First-principles data

| compound | space group | case | method | result |
|---|---|---|---|---|
| cubic Fe9Co7 intermetallic | Pm-3m | (110) slab, slab: large | RPBE | adsorption energy of O by RPBE -0.585 eV |
| (010)-oriented orthorhombic Cu2ZnGeS4 surface | - | - | RPBE | adsorption energy of O by RPBE 2.17 eV; adsorption energy of OH by RPBE 1.23 eV; adsorption energy of O less that of OH by RPBE 0.94 eV |